Calculations on the (101) surface of TiGe [Pnma] (slab: large) with DFT-r2SCAN yield an Ead of F using r²SCAN of -2.80 eV. Calculations on a-Si–K–P–O (21.8 at.% Si, 11.5 at.% K, 5 at.% P and 61.8 at.% O) with r2SCAN+rVV10 (remark: a learned potential made the glass) yield a mean Z*_K of 1.18 e, a mean Z*_O of -1.56 e, a mean Z*_P of 3.20 e and a mean Z*_Si of 3.09 e. Calculations on Cs₂CuSbSe₄ [Fddd] with DFT-r2SCAN yield a compression modulus of 12 GPa. Calculations on Ta2AlC MAX phase [P63/mmc] (-3% biaxial strain in the (11-20) plane) with DFT-r2SCAN yield a lowest optical phonon frequency at Γ (imaginary shown as negative) of 71.58 cm⁻¹.